DFT results

| Crystal | Space group | System | Method | Remark | Result |
|---|---|---|---|---|---|
| Ga-Ge-O glass (cation ratio Ga:Ge = 70:30) | - | - | r2SCAN+rVV10 | a learned potential made the glass | harmonic lattice specific heat CV at 500 K 0.595 J/g·K; harmonic lattice specific heat CV at 600 K 0.619 J/g·K |
| VHg | Pm3̄m, #221 | - | vdW-DF-cx | not the ground state | net magnetization 1.08 μB per atom |
| ZnRh₂SiS₆ | Cm, #8 | - | r2SCAN+rVV10 | - | calculated density 4.63 g/cc; energy relative to the most stable decomposition products -2 meV per atom; cohesive energy Ec 4.41 eV per atom |
| Fm-3m PbTe(100) on R-3m Ba2PCl(10-14) | - | - | r2SCAN+rVV10 with HSE06 band edges | - | VBO (film relative to the substrate) 0.78 eV |
| Al₂MgO₄ glass | - | electrons trapped by the film itself, mean over sites | DFT-HSE06 | this method failed its lab check; a learned potential made the glass; often metastable | (-/0) level relative to the valence band maximum 5.42 eV; (-/0) level's depth below the conduction band minimum -0.24 eV; (2-/-) level relative to the valence band maximum 5.07 eV; (2-/-) level's depth below the conduction band minimum 0.10 eV; (2-/0) level relative to the valence band maximum 5.24 eV; (2-/0) level's depth below the conduction band minimum -0.07 eV |
| Y2MgCu | Cmcm | - | DFT-r2SCAN | - | maximum ρλ over the transport axes 29.3 ×10⁻¹⁶ Ω m² |
| MoN | P63/mmc | +1% uniaxial strain along [0001] | DFT-HSE06 | without LO-TO splitting | top zone-centre optical mode 635 cm⁻¹ |
| RbGaTe₂ | I4/mcm, #140 | - | r2SCAN+rVV10 | - | unsigned quadrupole coupling constant (QCC) of Ga 6.47 MHz; frequency of the uppermost Ga NQR line 3.24 MHz; EFG tensor eigenvalue Vzz for Te -38.7 ×10²¹ V/m²; asymmetry parameter of the electric field gradient at Te 0.61 |